First-principles data

Al1 Cu1 Mg1 (space group Cmcm, no. 63) / r2SCAN meta-GGA / mean atomic volume 16.2 Å³/atom
Zr4NiPd (space group I422) / EAM (force field) / lowest optical phonon frequency at Γ (imaginary shown as negative) 75.66 cm-1
Ge1 S7 Sb4 (space group P2_1/m, no. 11), S-on-Sb antisite defect (S_Sb), crystallographic site 2e at (0.84, 0.25, 0.03), synthesis conditions most favoring the defect / r²SCAN+rVV10 with HSE06 band edges / formation energy (EF = Eg/2) 1.95 eV
Ge1 Mn1 O6 Sn1 (space group P4_2nm, no. 102), (101)-oriented surface, O-terminated, with MnO beneath and, on the other side, O-terminated, with GeO beneath / r²SCAN+U / average surface energy of the two slab faces 1.35 J/m² / offset of occupied surface levels above the VB edge 0.70 eV / mean direction-averaged surface stress (tensile positive) -1.5 N/m
Au4 Ca1 Zn6 (space group P-6m2, no. 187) / r2SCAN meta-GGA / main component Vzz of the EFG tensor at Ca -1.32 ×10²¹ V/m² / asymmetry parameter of the electric field gradient at Ca 0.00 / magnitude of e²qQ/h at the Ca site 1.30 MHz / highest NQR transition frequency for Ca 0.279 MHz
Ag1 Cu1 (space group P4/nmm, no. 129) / r2SCAN meta-GGA / mass density 9.89 g/cc / energy above the lowest-energy combination of other phases 39 meV atom⁻¹ / cohesive energy Ec 3.34 eV per atom / density of states at the Fermi level 0.28 per eV per atom [observed: Ag1 Cu1 (amorphous): density 9.75 g/cm³ (metallic glass)]
Mg1 O4 Zn3 (space group Cm, no. 8) / r2SCAN meta-GGA / vibrational Helmholtz free energy at 50 K 63 meV atom⁻¹ / vibrational Helmholtz free energy at 100 K 61 meV atom⁻¹ / vibrational Helmholtz free energy at 200 K 52 meV atom⁻¹ / vibrational Helmholtz free energy at 298 K 35 meV atom⁻¹ / vibrational Helmholtz free energy at 600 K -54 meV atom⁻¹ / vibrational Helmholtz free energy at 1000 K -228 meV atom⁻¹
Au6 Ge2 Zn1 (space group C2/m, no. 12) / r2SCAN meta-GGA / mean net atomic charge of Au from Bader analysis -0.28 e / mean net atomic charge of Zn from Bader analysis 0.64 e / mean net atomic charge of Ge from Bader analysis 0.52 e
delafossite ScCuO2 (space group R-3m, no. 166), uniaxial strain ∥ [1-100]: -2.4%, transverse dimensions constant / DFT (PBEsol) / lowest optical phonon frequency at Γ (imaginary shown as negative) 132.1 cm-1 / mean high-frequency relative permittivity 6.201 / zero-frequency electronic refractive index (directional average) 2.490
Ba4 La1 Mg5 (space group P4/mmm, no. 123) / r2SCAN meta-GGA / net magnetization 0.02 Bohr magnetons per atom
lanthanum yttrium sulfide (space group Ibca, no. 73) / PBEsol, at the ground state's structure / estimated energy of the trivalent cerium 5d state below the bottom of the conduction band 0.07 eV
Br1 S1 Ta1 (space group F-43m, no. 216) / HSE06 hybrid DFT / computed band gap Eg 0.81 eV